First-principles data

Crystal; Symmetry; Method; Result; expt.
Co₆Ge₂Si; No. 38; r2SCAN; "shear modulus 83.0 GPa; Young's modulus 218 GPa; Poisson ratio 0.31; density 8.55 g/cm³; hydrostatic bulk modulus 192 GPa; universal anisotropy index 0.27"; -
BiOF; No. 57; r2SCAN; "shear modulus 31 GPa; Young's modulus 78 GPa"; -
ZrNi₄In; No. 216; r2SCAN; "shear modulus 74.1 GPa; Young's modulus 195 GPa; Poisson ratio 0.32; density 9.06 g/cm³; hydrostatic bulk modulus 180 GPa; universal anisotropy index 0.29"; -
PdPtAgZn; No. 99; r2SCAN; "shear modulus 49.6 GPa; Young's modulus 135 GPa; Poisson ratio 0.36; density 13.1 g/cm³; hydrostatic bulk modulus 162 GPa; universal anisotropy index 1.8"; -
In₁₄WN₁₆; No. 31; r2SCAN; "shear modulus 50 GPa; Young's modulus 134 GPa"; -
VMoF₆; No. 148; r2SCAN+U; "shear modulus 28.3 GPa; Young's modulus 65.0 GPa; Poisson ratio 0.15; density 4.10 g/cm³; hydrostatic bulk modulus 26.8 GPa; universal anisotropy index 5.0"; -
tugtupite (Na₄BeAlSi₄O₁₂Cl); -; r2SCAN; "shear modulus 36.2 GPa; Young's modulus 90.8 GPa; Poisson ratio 0.25; density 2.36 g/cm³; hydrostatic bulk modulus 61.7 GPa; universal anisotropy index 0.21"; density 2.4 g/cm³ (tugtupite, from specific gravity, natural massive material), bulk modulus 62 GPa (tugtupite)
CaPt₃Ga₄; No. 123; r2SCAN; "shear modulus 19.4 GPa; Young's modulus 55.3 GPa; Poisson ratio 0.42; density 10.2 g/cm³; hydrostatic bulk modulus 114 GPa; universal anisotropy index 0.29"; -